Au3InGaSb [No. 11] was studied in DFT (r2SCAN), where its orbital-resolved DOS at E_F for Au 5d (eV⁻¹ per Au atom) equals 0.097, its orbital-resolved DOS at E_F for In 5s (eV⁻¹ per In atom) equals 0.10, its orbital-resolved DOS at E_F for In 5p (eV⁻¹ per In atom) equals 0.37, its orbital-resolved DOS at E_F for Ga 4s (eV⁻¹ per Ga atom) equals 0.16, its orbital-resolved DOS at E_F for Ga 4p (eV⁻¹ per Ga atom) equals 0.31 and its orbital-resolved DOS at E_F for Sb 5s (eV⁻¹ per Sb atom) equals 0.054.
Y5Ni2As [I4/mcm] was studied in DFT (r2SCAN), where its orbital-resolved DOS at E_F for Y 4d (eV⁻¹ per Y atom) equals 0.84, its orbital-resolved DOS at E_F for Ni 3d (eV⁻¹ per Ni atom) equals 0.37, its orbital-resolved DOS at E_F for As 4s (eV⁻¹ per As atom) equals 0.023 and its orbital-resolved DOS at E_F for As 4p (eV⁻¹ per As atom) equals 0.12.
WTe2 [C2/m] was studied in r2SCAN+rVV10, where its orbital-resolved DOS at E_F for W 5d (eV⁻¹ per W atom) equals 0.19, its orbital-resolved DOS at E_F for Te 5s (eV⁻¹ per Te atom) equals 0.001 and its orbital-resolved DOS at E_F for Te 5p (eV⁻¹ per Te atom) equals 0.12.
Within DFT (r2SCAN), Ba2TaO4 [No. 139] is found to have an orbital-resolved DOS at E_F for Ba 5d (eV⁻¹ per Ba atom) of 0.35, an orbital-resolved DOS at E_F for Ta 5d (eV⁻¹ per Ta atom) of 1.04 and an orbital-resolved DOS at E_F for O 2p (eV⁻¹ per O atom) of 0.053.